DFT results

At the r2SCAN+SOC level, Al8C3N4 (R-3m) (remark: The undoped crystal's own electrons and holes change the coefficient by 10 μV/K or more up to 10²¹ per cm³ at 300 K, up to 10²¹ at 600 K and up to 10²¹ at 900 K, and the second set's often at heavier doping and lower temperature too. Those values, of which some even have their sign reversed, hang on the overlap, and on giving electrons and holes the same relaxation time. r2SCAN can close a real gap. HSE06 gives these bands no gap) shows an intrinsic σ/τ at 300 K of 77 ×10¹⁸ per Ω m s, an intrinsic σ/τ at 600 K of 77 ×10¹⁸ per Ω m s and an intrinsic σ/τ at 900 K of 77 ×10¹⁸ per Ω m s.
According to r2SCAN+SOC, PdDySb (P63mc, No. 186) (remark: The undoped crystal's own electrons and holes change the coefficient by 10 μV/K or more up to 10²⁰ per cm³ at 300 K, up to 10²⁰ at 600 K and up to 10²⁰ at 900 K, and the second set's often at heavier doping and lower temperature too. Those values, of which some even have their sign reversed, hang on the overlap, and on giving electrons and holes the same relaxation time. In the DFT code and without spin-orbit coupling, HSE06 gives these bands no gap) has an intrinsic σ/τ at 300 K of 22 ×10¹⁸ per Ω m s, an intrinsic σ/τ at 600 K of 26 ×10¹⁸ per Ω m s and an intrinsic σ/τ at 900 K of 30 ×10¹⁸ per Ω m s.
At the HSE06+SOC level, Hf3PN6 (Cmc21, No. 36) shows an intrinsic σ/τ at 300 K of 250 ×10¹⁸ per Ω m s, an intrinsic σ/τ at 600 K of 250 ×10¹⁸ per Ω m s and an intrinsic σ/τ at 900 K of 250 ×10¹⁸ per Ω m s.
According to r2SCAN+SOC, Al2Ba3P4 (C2/c, No. 15) has an intrinsic σ/τ at 900 K of 0.0014 ×10¹⁸ per Ω m s.
According to r2SCAN+SOC, β-SnS (Cmcm, No. 63) (remark: The undoped crystal's own electrons and holes change the coefficient by 10 μV/K or more up to 10¹⁸ per cm³ at 600 K and up to 10¹⁹ at 900 K, and the second set's often at heavier doping and lower temperature too. Those values hang on the gap, and on giving electrons and holes the same relaxation time. r2SCAN usually makes a gap too narrow. HSE06 gives these bands a gap of 0.55 eV) has a c-axis electrical conductivity per relaxation time σ/τ of the undoped material at 300 K of 0.0058 ×10¹⁸ per Ω m s, a c-axis electrical conductivity per relaxation time σ/τ of the undoped material at 600 K of 0.31 ×10¹⁸ per Ω m s and a c-axis electrical conductivity per relaxation time σ/τ of the undoped material at 900 K of 1.5 ×10¹⁸ per Ω m s.
At the r2SCAN+SOC level, PdK2P2 (Cmcm, No. 63) (remark: The undoped crystal's own electrons and holes change the coefficient by 10 μV/K or more up to 10¹⁸ per cm³ at 900 K, and the second set's often at heavier doping and lower temperature too. Those values hang on the gap, and on giving electrons and holes the same relaxation time. r2SCAN usually makes a gap too narrow. HSE06 gives these bands a gap of 1.77 eV) shows an intrinsic σ/τ at 600 K of 0.00081 ×10¹⁸ per Ω m s and an intrinsic σ/τ at 900 K of 0.041 ×10¹⁸ per Ω m s.
According to HSE06+SOC, Sr2SnTe2S2 (P21/m) has an undoped electrical conductivity over relaxation time along the best-conducting direction at 600 K of 0.0018 ×10¹⁸ per Ω m s, an undoped electrical conductivity over relaxation time along the best-conducting direction at 900 K of 0.056 ×10¹⁸ per Ω m s, an undoped electrical conductivity over relaxation time along the second principal axis at 600 K of 0.00075 ×10¹⁸ per Ω m s, an undoped electrical conductivity over relaxation time along the second principal axis at 900 K of 0.022 ×10¹⁸ per Ω m s, an undoped σ/τ along the least conducting axis at 600 K of 0.00028 ×10¹⁸ per Ω m s and an undoped σ/τ along the least conducting axis at 900 K of 0.0082 ×10¹⁸ per Ω m s.
According to r2SCAN+SOC, C12H8FeN10 (C2/m, No. 12) has an undoped electrical conductivity over relaxation time along the best-conducting direction at 900 K of 0.0015 ×10¹⁸ per Ω m s, an undoped electrical conductivity over relaxation time along the second principal axis at 900 K of 0.00026 ×10¹⁸ per Ω m s and an undoped σ/τ along the least conducting axis at 900 K of 0.00012 ×10¹⁸ per Ω m s.
At the r2SCAN+SOC level, GaBeCuSe3 (Cm, No. 8) (remark: The undoped crystal's own electrons and holes change the coefficient by 10 μV/K or more up to 10¹⁸ per cm³ at 900 K, and the second set's often at heavier doping and lower temperature too. Those values hang on the gap, and on giving electrons and holes the same relaxation time. r2SCAN usually makes a gap too narrow. HSE06 gives these bands a gap of 1.78 eV) shows an intrinsic σ/τ at 600 K of 0.00031 ×10¹⁸ per Ω m s and an intrinsic σ/τ at 900 K of 0.016 ×10¹⁸ per Ω m s.
At the r2SCAN+SOC level, Ru2BaGe2 (Fddd, No. 70) (remark: The undoped crystal's own electrons and holes change the coefficient by 10 μV/K or more up to 10²¹ per cm³ at 300 K, up to 10²¹ at 600 K and up to 10²¹ at 900 K, and the second set's often at heavier doping and lower temperature too. Those values hang on the overlap, and on giving electrons and holes the same relaxation time. HSE06 gives these bands no gap) shows a c-axis electrical conductivity per relaxation time σ/τ of the undoped material at 300 K of 30 ×10¹⁸ per Ω m s, a c-axis electrical conductivity per relaxation time σ/τ of the undoped material at 600 K of 35 ×10¹⁸ per Ω m s and a c-axis electrical conductivity per relaxation time σ/τ of the undoped material at 900 K of 41 ×10¹⁸ per Ω m s.
According to HSE06+SOC, AsSe2 (C2/m, No. 12) has an intrinsic σ/τ at 600 K of 0.00032 ×10¹⁸ per Ω m s and an intrinsic σ/τ at 900 K of 0.019 ×10¹⁸ per Ω m s.
At the r2SCAN+SOC level, Pd4TiZr2As4 (Pm, No. 6) (remark: The undoped crystal's own electrons and holes change the coefficient by 10 μV/K or more up to 10²⁰ per cm³ at 300 K, up to 10²¹ at 600 K and up to 10²¹ at 900 K, and the second set's often at heavier doping and lower temperature too. Those values, of which some even have their sign reversed, hang on the overlap, and on giving electrons and holes the same relaxation time. r2SCAN can close a real gap. HSE06 gives these bands no gap) shows an undoped electrical conductivity over relaxation time along the best-conducting direction at 300 K of 33 ×10¹⁸ per Ω m s, an undoped electrical conductivity over relaxation time along the best-conducting direction at 600 K of 35 ×10¹⁸ per Ω m s, an undoped electrical conductivity over relaxation time along the best-conducting direction at 900 K of 37 ×10¹⁸ per Ω m s, an undoped electrical conductivity over relaxation time along the second principal axis at 300 K of 22 ×10¹⁸ per Ω m s, an undoped electrical conductivity over relaxation time along the second principal axis at 600 K of 25 ×10¹⁸ per Ω m s and an undoped electrical conductivity over relaxation time along the second principal axis at 900 K of 30 ×10¹⁸ per Ω m s.